First-principles data

Task: estimate the DFT-HSE06 result for Sr3Fe2NbO9 [P-3m1].
Answer: largest magnitude of the magnetisation integrated over one Fe-centred atomic sphere 3.81 μB

Task: estimate the DFT-HSE06 result for FeCrV4O12 [C2].
Answer: largest magnitude of the magnetisation integrated over one Fe-centred atomic sphere 4.03 μB, largest magnitude of the magnetisation integrated over one Cr-centred atomic sphere 2.40 μB, largest magnitude of the magnetisation integrated over one V-centred atomic sphere 0.72 μB and largest magnitude of the magnetisation integrated over one O-centred atomic sphere 0.13 μB

Task: estimate the DFT-HSE06 result for Ca4Zn3FeSi8O24 [P1].
Answer: largest magnitude of the magnetisation integrated over one Fe-centred atomic sphere 3.46 μB

Task: estimate the DFT-HSE06 result for BaUNbO6 [P-31c].
Answer: largest magnitude of the magnetisation integrated over one U-centred atomic sphere 0.88 μB

Q: What does DFT-HSE06 give for Cs6ZnCoO5 [Cm]?
A: The largest magnitude of the magnetisation integrated over one Co-centred atomic sphere is 2.40 μB and the largest magnitude of the magnetisation integrated over one O-centred atomic sphere is 0.16 μB.

Q: What does DFT-HSE06 give for CuPSe3 [C2/m]?
A: The largest magnitude of the magnetisation integrated over one Cu-centred atomic sphere is 0.38 μB.

Q: What does DFT-HSE06 give for SrMnO2Cl [Cmcm]?
A: The largest magnitude of the magnetisation integrated over one Mn-centred atomic sphere is 3.21 μB.

Task: estimate the DFT-HSE06 result for Ba4TaAs4 [P42/nmc].
Answer: largest magnitude of the magnetisation integrated over one Ta-centred atomic sphere 0.14 μB

Q: What does DFT-HSE06 give for AgZn3F8 [Cm]?
A: The largest magnitude of the magnetisation integrated over one Ag-centred atomic sphere is 0.59 μB and the largest magnitude of the magnetisation integrated over one F-centred atomic sphere is 0.15 μB.

Task: estimate the DFT-HSE06 result for Sr6FeIr2O12 [C2/m].
Answer: largest magnitude of the magnetisation integrated over one Fe-centred atomic sphere 3.97 μB, largest magnitude of the magnetisation integrated over one Ir-centred atomic sphere 0.74 μB and largest magnitude of the magnetisation integrated over one O-centred atomic sphere 0.23 μB

Q: What does DFT-HSE06 give for Li2SrVCl6 [R3]?
A: The largest magnitude of the magnetisation integrated over one V-centred atomic sphere is 2.52 μB.

Q: What does DFT-HSE06 give for RbK2CoO4 [I-42m]?
A: The largest magnitude of the magnetisation integrated over one Co-centred atomic sphere is 2.42 μB and the largest magnitude of the magnetisation integrated over one O-centred atomic sphere is 0.29 μB.

Task: estimate the DFT-HSE06 result for Sr2AlS8O28 [P21/c].
Answer: largest magnitude of the magnetisation integrated over one O-centred atomic sphere 0.13 μB

Task: estimate the DFT-HSE06 result for NiPt2F8 [C2/m].
Answer: largest magnitude of the magnetisation integrated over one Ni-centred atomic sphere 1.75 μB and largest magnitude of the magnetisation integrated over one Pt-centred atomic sphere 0.51 μB

Task: estimate the DFT-HSE06 result for LiWF5 [C2/c].
Answer: largest magnitude of the magnetisation integrated over one W-centred atomic sphere 0.91 μB

Q: What does DFT-HSE06 give for MgFeRhO4 [P4122]?
A: The largest magnitude of the magnetisation integrated over one Fe-centred atomic sphere is 4.07 μB and the largest magnitude of the magnetisation integrated over one O-centred atomic sphere is 0.20 μB.

Q: What does DFT-HSE06 give for Ag2PtF8 [C2/m]?
A: The largest magnitude of the magnetisation integrated over one Ag-centred atomic sphere is 0.59 μB and the largest magnitude of the magnetisation integrated over one F-centred atomic sphere is 0.13 μB.

Task: estimate the DFT-HSE06 result for KTiVBr6 [C2/c].
Answer: largest magnitude of the magnetisation integrated over one V-centred atomic sphere 2.58 μB and largest magnitude of the magnetisation integrated over one Ti-centred atomic sphere 0.89 μB

Q: What does DFT-HSE06 give for SrCdMn2Cl8 [P2/m]?
A: The largest magnitude of the magnetisation integrated over one Mn-centred atomic sphere is 4.51 μB.

Q: What does DFT-HSE06 give for FeVCl6 [C2/c]?
A: The largest magnitude of the magnetisation integrated over one Fe-centred atomic sphere is 4.09 μB, the largest magnitude of the magnetisation integrated over one V-centred atomic sphere is 1.74 μB and the largest magnitude of the magnetisation integrated over one Cl-centred atomic sphere is 0.11 μB.

Task: estimate the DFT-HSE06 result for Rb2TaBr5Cl [I4mm].
Answer: largest magnitude of the magnetisation integrated over one Ta-centred atomic sphere 0.54 μB

Q: What does DFT-HSE06 give for NaNiIrF6 [P-31c]?
A: The largest magnitude of the magnetisation integrated over one Ni-centred atomic sphere is 1.76 μB.

Q: What does DFT-HSE06 give for bonaccordite (Ni2FeO2(BO3))?
A: The largest magnitude of the magnetisation integrated over one Fe-centred atomic sphere is 4.01 μB, the largest magnitude of the magnetisation integrated over one Ni-centred atomic sphere is 1.72 μB and the largest magnitude of the magnetisation integrated over one O-centred atomic sphere is 0.25 μB.

Q: What does DFT-HSE06 give for AgPd3F9 [C2/c]?
A: The largest magnitude of the magnetisation integrated over one Pd-centred atomic sphere is 0.63 μB.